C14H15ClO2S in P-1 was studied in r2SCAN+rVV10, where its elastic stiffness C24 equals -0.5 GPa, its elastic stiffness C25 equals -1.0 GPa, its elastic stiffness C26 equals -0.5 GPa, its elastic stiffness C34 equals -2.3 GPa, its elastic stiffness C35 equals 2.5 GPa and its elastic stiffness C36 equals 0.5 GPa.
Within r2SCAN+rVV10, CaTiSb2 in R-3m is found to have an elastic stiffness C11 of 100 GPa, an elastic stiffness C12 of 32.1 GPa, an elastic stiffness C13 of 48.7 GPa, an elastic stiffness C33 of 94.5 GPa, an elastic stiffness C44 of 50.0 GPa and an elastic stiffness C14 of 22.1 GPa.
Sr2MoO5 in C2/m was studied in r²SCAN (remark: elastically unstable), where its elastic stiffness C44 equals -12.8 GPa, its elastic stiffness C55 equals 5.9 GPa, its elastic stiffness C66 equals -9.6 GPa, its elastic stiffness C15 equals 5.5 GPa, its elastic stiffness C25 equals -3.5 GPa and its elastic stiffness C35 equals -9.3 GPa.
Within r²SCAN, Zr2Cu3Zn in P63/mmc is found to have an elastic stiffness C11 of 201 GPa, an elastic stiffness C12 of 83.1 GPa, an elastic stiffness C13 of 74.4 GPa, an elastic stiffness C33 of 192 GPa and an elastic stiffness C44 of 52.7 GPa.
Ca2Mg3Au2Al in Cm was studied in r²SCAN, where its elastic stiffness C44 equals 48.3 GPa, its elastic stiffness C55 equals 19.8 GPa, its elastic stiffness C66 equals 29.9 GPa, its elastic stiffness C15 equals -2.7 GPa, its elastic stiffness C25 equals 1.7 GPa and its elastic stiffness C35 equals -2.3 GPa.
Within r2SCAN+U, manganocolumbite (manganese niobate) is found to have an elastic stiffness C11 of 221 GPa, an elastic stiffness C12 of 110 GPa, an elastic stiffness C13 of 125 GPa, an elastic stiffness C22 of 199 GPa, an elastic stiffness C23 of 92.7 GPa and an elastic stiffness C33 of 258 GPa.
Within r²SCAN, LaAgOTe in P4/nmm is found to have an elastic stiffness C11 of 130 GPa, an elastic stiffness C12 of 48.5 GPa, an elastic stiffness C13 of 46.6 GPa, an elastic stiffness C33 of 80.9 GPa, an elastic stiffness C44 of 30.4 GPa and an elastic stiffness C66 of 41.1 GPa.
Within r2SCAN+rVV10, C20H18N2O6 in P-1 is found to have an elastic stiffness C44 of 19.6 GPa, an elastic stiffness C55 of 6.9 GPa, an elastic stiffness C66 of 7.9 GPa, an elastic stiffness C14 of -1.4 GPa, an elastic stiffness C15 of 0.0 GPa and an elastic stiffness C16 of -2.1 GPa.
Within r2SCAN+U, AgCoF3 in P-1 is found to have an elastic stiffness C45 of -0.7 GPa, an elastic stiffness C46 of -3.4 GPa and an elastic stiffness C56 of -0.3 GPa.
Within r²SCAN, U2Co3Al in P63/mmc is found to have an elastic stiffness C11 of 233 GPa, an elastic stiffness C12 of 64.1 GPa, an elastic stiffness C13 of 111 GPa, an elastic stiffness C33 of 326 GPa and an elastic stiffness C44 of 33.5 GPa.
SrCu2Al5 in Immm was studied in r²SCAN, where its elastic stiffness C44 equals 58.8 GPa, its elastic stiffness C55 equals 56.7 GPa and its elastic stiffness C66 equals 73.2 GPa.
Within r²SCAN, PtAsP in P21/c is found to have an elastic stiffness C46 of -23.2 GPa.
IrPTe in P21/c was studied in r²SCAN, where its elastic stiffness C44 equals 90.6 GPa, its elastic stiffness C55 equals 72.1 GPa, its elastic stiffness C66 equals 103 GPa, its elastic stiffness C15 equals 19.0 GPa, its elastic stiffness C25 equals -5.5 GPa and its elastic stiffness C35 equals -6.0 GPa.
MnCo3As4 in P2/m was studied in r²SCAN, where its elastic stiffness C44 equals 47.9 GPa, its elastic stiffness C55 equals 79.3 GPa, its elastic stiffness C66 equals 81.4 GPa, its elastic stiffness C15 equals -2.4 GPa, its elastic stiffness C25 equals -3.2 GPa and its elastic stiffness C35 equals 6.5 GPa.
Within r2SCAN+rVV10, C4H9ClO2S in P21/c is found to have an elastic stiffness C11 of 23.6 GPa, an elastic stiffness C12 of 9.7 GPa, an elastic stiffness C13 of 8.6 GPa, an elastic stiffness C22 of 22.1 GPa, an elastic stiffness C23 of 13.6 GPa and an elastic stiffness C33 of 18.7 GPa.
Sc6Mg5Ag in Cmmm was studied in r²SCAN, where its elastic stiffness C44 equals 55.7 GPa, its elastic stiffness C55 equals 56.7 GPa and its elastic stiffness C66 equals 15.2 GPa.
MgNiP2O7 in P-1 was studied in r2SCAN+U, where its elastic stiffness C45 equals -13.1 GPa, its elastic stiffness C46 equals 6.0 GPa and its elastic stiffness C56 equals -1.8 GPa.
Within r²SCAN, Fe2Pd9In in P4/mmm is found to have an elastic stiffness C11 of 226 GPa, an elastic stiffness C12 of 152 GPa, an elastic stiffness C13 of 152 GPa, an elastic stiffness C33 of 223 GPa, an elastic stiffness C44 of 83.2 GPa and an elastic stiffness C66 of 84.2 GPa.
Hf2PtAu in P21/m was studied in r²SCAN, where its elastic stiffness C11 equals 279 GPa, its elastic stiffness C12 equals 135 GPa, its elastic stiffness C13 equals 117 GPa, its elastic stiffness C22 equals 269 GPa, its elastic stiffness C23 equals 163 GPa and its elastic stiffness C33 equals 201 GPa.
Within r²SCAN, NH4Zn4(NH3)(PO4)3 in P-1 is found to have an elastic stiffness C11 of 78.1 GPa, an elastic stiffness C12 of 22.8 GPa, an elastic stiffness C13 of 23.3 GPa, an elastic stiffness C22 of 49.9 GPa, an elastic stiffness C23 of 20.4 GPa and an elastic stiffness C33 of 66.1 GPa.
Within r²SCAN, Sc3MgO in Cm is found to have an elastic stiffness C11 of 140 GPa, an elastic stiffness C12 of 30.6 GPa, an elastic stiffness C13 of 41.3 GPa, an elastic stiffness C22 of 136 GPa, an elastic stiffness C23 of 51.3 GPa and an elastic stiffness C33 of 144 GPa.
Ba2Sr2Pd3 in C2/m was studied in r²SCAN, where its elastic stiffness C11 equals 59.0 GPa, its elastic stiffness C12 equals 21.0 GPa, its elastic stiffness C13 equals 17.0 GPa, its elastic stiffness C22 equals 41.4 GPa, its elastic stiffness C23 equals 25.9 GPa and its elastic stiffness C33 equals 29.4 GPa.
Within r²SCAN, SrSi2O5 in Cmce is found to have an elastic stiffness C44 of 45.6 GPa, an elastic stiffness C55 of 50.7 GPa and an elastic stiffness C66 of 99.9 GPa.
YTeI in Pmmn was studied in r2SCAN+rVV10, where its elastic stiffness C11 equals 54.3 GPa, its elastic stiffness C12 equals 10.9 GPa, its elastic stiffness C13 equals 8.5 GPa, its elastic stiffness C22 equals 95.6 GPa, its elastic stiffness C23 equals 7.7 GPa and its elastic stiffness C33 equals 22.6 GPa.